First-principles data

Within r2SCAN, YScCu₂O₂Se₂ [P4mm, No. 99] is found to have an electron effective mass m* of 1.76 m_e.
MgNiRhGe [F4̄3m, No. 216] was studied in r2SCAN, where its bare conduction-electron plasma energy Ep equals 5.65 eV, its energy of the lowest plasmon mode equals 18.10 eV, its solar absorptance at zero transmittance equals 44 %, its daylight transmittance of a 10 nm film equals 35 % and its average interband ε₂ between 800 and 2500 nm equals 15.
Within HSE06, LaTaO₄ (lanthanum tantalate) [Cmc2₁, No. 36] (uniaxial [100] strain of +3%) is found to have a calculated band gap of 4.6 eV.
C₄H₂₀MnN₄O₁₈V₆ [P1̄, No. 2] was studied in r2SCAN+U+rVV10, where its convex hull distance ΔE_hull equals 110 meV per atom and its volumetric mass density equals 2.51 g cm⁻³.
Within r2SCAN, Nb₂CrB₂ [P4/mbm, No. 127] is found to have an electron occupation of the 4d subshell per niobium atom of 4.1, a DOS-weighted average of E − EF over occupied Nb 4d states of -3.15 eV, an electron occupation of the 3d subshell per chromium atom of 5.1, a DOS-weighted average of E − EF over occupied Cr 3d states of -1.91 eV, an electron occupation of the 2p subshell per boron atom of 2.5 and a DOS-weighted average of E − EF over occupied B 2p states of -3.71 eV.
Within HSE06, Zn on C's site in 4H-SiC [P63mc] (site 2b at 1/3 2/3 0.44) (remark: further charges may be stable) is found to have a donor level (0/+1) above Ev of 1.65 eV, a donor level (0/+1) below Ec of 1.49 eV, an acceptor level (-1/0) above Ev of 2.29 eV, an acceptor level (-1/0) below Ec of 0.85 eV, a double acceptor level (-2/-1) above Ev of 2.78 eV and a double acceptor level (-2/-1) below Ec of 0.36 eV.
Within r2SCAN+rVV10, CdGeBi₂ [I4̄2d, No. 122] is found to have a density of states at the Fermi energy of 0.066 per eV per atom.
Within r2SCAN+U, orthorhombic terbium manganite is found to have a Mn-site Vzz of -0.94 ×10²¹ V/m², an asymmetry parameter of the electric field gradient at Mn of 0.51, a Mn quadrupolar coupling magnitude of 7.53 MHz and a Mn NQR frequency ν_NQR (highest line) of 2.16 MHz.